{"compound": "Nb5CrMn4", "space_group": "P4/mmm", "system": "(101) surface, 11.9 Å film", "method": "HSEsol", "computed electronic band gap [eV]": 0.00}
{"compound": "film of F-43m InAs(110) on Fm-3m PbS(100), coincidence cell 2", "method": "r2SCAN+rVV10 with HSE06 band edges", "VBM of the film relative to the substrate [eV]": 0.160, "CBM of the film relative to the substrate [eV]": 0.00697}
{"compound": "In3AlN2As2", "space_group": "Cm", "method": "r2SCAN", "lowest zone-center optical phonon frequency (negative if imaginary) [cm-1]": 44.02}
{"compound": "K3Ni2SbO6", "space_group": "C2/m", "method": "r2SCAN+U", "magnetic moment [μB per atom]": 0.00}